At the r2SCAN + spin-orbit coupling level, MnAlSi [#62] (remark: The undoped crystal's own electrons and holes change the coefficient by 10 μV/K or more up to 10¹⁸ per cm³ at 600 K and up to 10¹⁹ at 900 K, and the second set's often at heavier doping and lower temperature too. Those values, of which some even have their sign reversed, hang on the gap, and on giving electrons and holes the same relaxation time) shows a undoped Seebeck coefficient (a, 600 K) of 343 μV/K, a undoped Seebeck coefficient (a, 900 K) of 166 μV/K, a undoped Seebeck coefficient (b, 600 K) of 76 μV/K, a undoped Seebeck coefficient (b, 900 K) of 20 μV/K, a undoped Seebeck coefficient (c, 600 K) of -890 μV/K and a undoped Seebeck coefficient (c, 900 K) of -582 μV/K.
According to r2SCAN+rVV10 with HSE06 band edges, cubic KH (100) with a tetragonal NbPd3 (001) overlayer (remark: this method failed a lab check: a barrier's change between two metals on one substrate) has an electron barrier of 0.16 eV and a hole barrier of 4.35 eV.
According to r²SCAN, Mg6RhPd2 [#164] has a mean Bader charge (Mg) of 1.46 e, a mean Bader charge (Rh) of -2.22 e and a mean Bader charge (Pd) of -3.28 e.
According to r2SCAN+rVV10 with HSE06 band edges, a cubic CsBr (110)/cubic InP (110) stack has a valence offset (film less substrate) of -2.15 eV and a conduction offset (film less substrate) of 2.03 eV.
At the PET-MAD-S 1.6 (machine-learned potential) level, K2LiAgSe2 [#115] shows a shear modulus (Hill average) of 14.94 GPa, a Young's modulus (Hill average) of 37.95 GPa, an energy of mixing from KAgSe and KLiSe in the P4/nmm structure of 5.337 meV/atom, a Poisson's ratio (Hill average) of 0.270, a longitudinal speed of sound in a polycrystal of 3.536 km/s and a transverse speed of sound in a polycrystal of 1.985 km/s.
At the MACE-MPA-0 (machine-learned potential) level, YAgSSe [#4] shows a formation energy of -1.3 eV/atom.
At the r²SCAN level, RaYbF5 [#15] shows a nearest neighbours (Yb–F) of 2.20 Å and a nearest neighbours (Ra–F) of 2.73 Å.
At the r2SCAN+U+rVV10 level, Na2Ag2MnCl6 [C2/m] shows a magnetic moment of 0.0 μB/atom.
According to r²SCAN, a neutral vacancy on the Ge sublattice in Al2GeS [#122] (at the Ge-rich extreme) has a change of net moment of 0.0 μB.
At the PET-OMAD-S (machine-learned potential) level, Ti3SiB [#63] shows a volume of 14 Å³/atom.
According to MEAM (force field), CoNi5 [P4/mmm] (-0.8% uniaxial strain along [110]) has a lowest optical phonon at the zone centre (negative if imaginary) of 107.2 cm⁻¹.
According to r2SCAN+rVV10, the (20-1) surface of TaS3 [C2/m] (ending in S over S, Ta, S, S and Ta) has a work function of 6.0 eV.
According to r²SCAN, La2CoCuGa [#11] has a formation energy of -0.3 eV/atom.
According to r²SCAN, Nb2CoAl3 [#65] has a density of states within about 0.2 eV of the Fermi level of 0.478 states/eV per atom, a spin polarisation near the Fermi level of -18.14 % and a largest spin moment on one atom of 1.708 μB.
According to GGA-PBEsol, a neutral La vacancy in La2Ir3RhGe4 [P-4m2] (30-atom cell, from the pure elements) has a formation energy of 4.7 eV.
According to r²SCAN, Hf5C4N [#71] (remark: metallic, and in good metals electrons carry most of the heat) has a bulk over shear modulus of 1.23, a longitudinal sound speed of 6.40 km/s, a transverse sound speed of 3.99 km/s, a mean sound speed of 4.40 km/s, a Debye temperature of 567 K and a minimum lattice thermal conductivity of 1.5 W/(m K).
According to r²SCAN, garnet Li3Sm3Te2O12(110) has a surface energy of 1.3 J/m2.
At the r²SCAN level, Pd2AuBi2 [#71] shows a field gradient Vzz (Pd) of -4.83 ×10²¹ V/m², a field gradient's asymmetry (Pd) of 0.69, a quadrupole coupling size (Pd) of 77.2 MHz, a highest NQR line (Pd) of 21.5 MHz and a field gradient Vzz (Bi) of 6.23 ×10²¹ V/m².
According to r2SCAN+rVV10 and r2SCAN, CuGaTeSe [#24] has an elastic constant (C11) of 89.7 GPa, an elastic constant (C12) of 52.1 GPa, an elastic constant (C13) of 51.5 GPa, an elastic constant (C22) of 88.7 GPa, an elastic constant (C23) of 52.3 GPa and an elastic constant (C33) of 88.5 GPa.
At the r²SCAN level, Pd5Au2Sn [#139] shows a shear modulus of 48.4 GPa, a Young's modulus of 132 GPa, a Poisson ratio of 0.37, a density of 13.5 g/cm³, a hydrostatic bulk modulus of 168 GPa and a universal anisotropy index of 1.6.
According to ensemble Monte Carlo (on r2SCAN's valleys corrected by HSE06), Mg2Ga2Te5 [#164] has a fall of the electrons' velocity between the field of its maximum and twice that field of 15 %, a maximum drift velocity of electrons of 1.07 10⁷ cm/s, a field at which electrons reach 90% of their maximum velocity of 12 kV/cm, an electron mobility along the field by Monte Carlo of 1000 cm²/(V s), a mean energy of electrons at 100 kV/cm of 0.439 eV and a mean velocity of electrons over their first 50 nm at 100 kV/cm of 2.21 10⁷ cm/s.
According to r²SCAN, Hf5Ga3S [#193] has a plasma frequency of 2.45 eV, a rms Fermi velocity of 2.79 ×10⁵ m/s, a resistivity times mean free path of 25.1 ×10⁻¹⁶ Ω m², a lowest plasma frequency of 2.31 eV, a highest plasma frequency of 2.70 eV and a resistivity times mean free path along best axis of 20.4 ×10⁻¹⁶ Ω m².
According to r2SCAN+rVV10, Sr2AgN [#160] has a hole mass (in the ab plane) of 0.49 m_e and a hole mass (along c) of 7.2 m_e.
According to r²SCAN, CoNi4 [R-3m] has a zero point swelling of 0.56 % of volume, a volume at 300 K of 10.68 Å³/atom, a density at 300 K of 9.13 g/cm³, a static bulk modulus of 219 GPa, a bulk modulus at 0 K of 214 GPa and a bulk modulus at 300 K of 208 GPa.